crystal	space group	functional	result
R-3c TeO3(01-12) on Pna21 CdP2(010)	-	r2SCAN+rVV10 with HSE06 band edges	valence band offset (TeO3 relative to CdP2) -1.76 eV; conduction band offset (TeO3 relative to CdP2) -0.74 eV
orthorhombic Sb4S5Cl2	Pnma, #62	r2SCAN+rVV10	calculated lowest direct bandgap including spin-orbit interaction 1.87 eV
hexagonal Lu4C2SbAs	P-6m2, #187	MS-PBEl	volume 19 Å3/atom
tetragonal Al3CuPt4Ca2	P-4m2, #115	r2SCAN	5d orbital population per Pt atom (occupied states) 9.2; occupied Pt 5d band centre relative to E_F -3.84 eV; 3d orbital population per Cu atom (occupied states) 9.8; occupied Cu 3d band centre relative to E_F -2.71 eV; 3p orbital population per Al atom (occupied states) 2.3; occupied Al 3p band centre relative to E_F -3.56 eV